At the r2SCAN+U level, SmTiO3 in Pnma shows a total moment (4f moments not included) of 1 μB per formula unit and a μ₀M (excl. 4f moments) of 0.19 T. According to r2SCAN meta-GGA, PrMn₂Si₂ in No. 139 has a total moment (4f moments not included) of 0.00 μB per formula unit. According to r2SCAN meta-GGA, ErCo₉Si₂ in No. 141 has a total moment (4f moments not included) of 12.58 μB per formula unit, a μ₀M (excl. 4f moments) of 1.01 T and a percentage spin polarisation at EF without 4f moments of -47. According to r2SCAN+U, BaHoFe₄O₇ in No. 1 has a total moment (4f moments not included) of 1 μB per formula unit and a μ₀M (excl. 4f moments) of 0.065 T. At the r2SCAN meta-GGA level, TbCoSi in No. 129 shows a total moment (4f moments not included) of 0.00 μB per formula unit. At the r2SCAN meta-GGA level, Dy₂Fe₁₇C₃ in No. 166 shows a total moment (4f moments not included) of 41.85 μB per formula unit, a μ₀M (excl. 4f moments) of 1.78 T and a percentage spin polarisation at EF without 4f moments of 37. According to r2SCAN+rVV10, Ho₅PdSb₂ in No. 62 has a total moment (4f moments not included) of 0.91 μB per formula unit, a μ₀M (excl. 4f moments) of 0.051 T and a percentage spin polarisation at EF without 4f moments of 6. According to r2SCAN+U, Ca₂HoUO₆ in No. 146 has a total moment (4f moments not included) of 1 μB per formula unit and a μ₀M (excl. 4f moments) of 0.080 T. According to r2SCAN meta-GGA, PrCm₅N₆ in No. 12 has a total moment (4f moments not included) of 34.94 μB per formula unit, a μ₀M (excl. 4f moments) of 2.09 T and a percentage spin polarisation at EF without 4f moments of 47. According to r2SCAN meta-GGA, TlSr₂NdCu₂O₇ in No. 25 has a total moment (4f moments not included) of 0.00 μB per formula unit.